Computed values

optB86b-vdW gives 1T-ZrS2 a total spin moment of 0.00 μB per formula unit. PBEsol predicts that intermetallic CrFeRh2 (Pmmm) (remark: doubtful; other calculations of this phase find no net moment) has a total spin moment of 2.11 μB per formula unit. r2SCAN+rVV10 predicts that GaTaW8Se6S12 (P6_3/mmc) has a total spin moment of 0.00 μB per formula unit. r2SCAN predicts that vanadium iron germanide (V2Fe3Ge) (P6_3/mmc) has a total spin moment of 0.00 μB per formula unit. LDA predicts that alpha-Sr2VO4 (remark: other calculations of this phase find no net moment) has a total spin moment of 0.81 μB per formula unit. r2SCAN+rVV10 gives BiSb3Se6 (Pmc2_1) a total spin moment of 0.00 μB per formula unit. r2SCAN predicts that L12 VPt3 has a total spin moment of 1.38 μB per formula unit. HSE06 gives neptunium rhodium silicide (NpRh2Si2) (I4/mmm) (remark: other calculations of this phase find no net moment) a total spin moment of 4.36 μB per formula unit. PBE gives gadolinium manganese germanide (GdMn2Ge2) (I4/mmm) (remark: other calculations of this phase find no net moment) a total spin moment of 11.05 μB per formula unit. HSE12 gives Ni2Au (I4/mmm) (remark: doubtful: it relaxed to a cell whose proportions differ from the given one's by over 8%; another spin order may be lower) a total spin moment of 2.08 μB per formula unit. r2SCAN gives barium hafnium titanium nitride (Ba3HfTi2N6) (P4/nmm) a total spin moment of 0.00 μB per formula unit. PBEsol gives intermetallic Nb9AuIn (R3m) a total spin moment of 0.00 μB per formula unit. r2SCAN predicts that CsTaCl6 (P63mc) has a total spin moment of 0.00 μB per formula unit. r2SCAN predicts that hafnium gallium carbide (Hf3GaC) (Cmcm) has a total spin moment of 0.00 μB per formula unit. r2SCAN+rVV10 predicts that Ca(OH)2·H2O (Pm) has a total spin moment of 0.00 μB per formula unit. r2SCAN+rVV10 predicts that gallium selenide (Ga8Se9) (P3m1) has a total spin moment of 0.00 μB per formula unit. r2SCAN+rVV10 predicts that CsK2PuCl6 (R3) has a total spin moment of 5.0 μB per formula unit. r2SCAN+rVV10 predicts that RbBiFe2O5 (Pbcn) has a total spin moment of 0.00 μB per formula unit. r2SCAN+rVV10 predicts that Cs4InSbCl12 (P4/mmm) has a total spin moment of 0.00 μB per formula unit. r2SCAN predicts that intermetallic Ni4PdPt3 (P4/mmm) has a total spin moment of 5.09 μB per formula unit. r2SCAN gives cerium yttrium nickel boride (CeYNi6B4) (P6/mmm) (remark: another spin order may be lower) a total spin moment of 1.30 μB per formula unit. r2SCAN+rVV10 gives Mg2Al2Se5 (P-3m1) a total spin moment of 0.00 μB per formula unit. r2SCAN+rVV10 predicts that thallium chloride (TlCl2) (I4_1/a) has a total spin moment of 0.00 μB per formula unit. PBE gives lithium manganese arsenide (Li7MnAs4) (P-42m) (remark: another spin order may be lower) a total spin moment of 2.00 μB per formula unit. HSE06 predicts that intermetallic Cr2Pd3Pt3 (Fmmm) (remark: not the ground state) has a total spin moment of 1.11 μB per formula unit. PBE gives silver chromium oxide (Ag2CrO4) (Fddd) a total spin moment of 0.00 μB per formula unit. r2SCAN predicts that LiPCrO4 (Pnma) has a total spin moment of 0.00 μB per formula unit. r2SCAN predicts that Ba2FeIO6 (Fm-3m) (remark: the magnetic order is undecided) has a total spin moment of 0.00 μB per formula unit. r2SCAN predicts that Ta3VO8 (Cm) has a total spin moment of 0.00 μB per formula unit. r2SCAN gives praseodymium iridium silicide (Pr2IrSi3) (P6/mmm) (remark: 4f moments left out) a total spin moment of 0.00 μB per formula unit. r2SCAN predicts that lanarkite (Pb2O(SO4)) has a total spin moment of 0.00 μB per formula unit. r2SCAN+D4 predicts that La2MoO6 (I-42m) has a total spin moment of 0.00 μB per formula unit.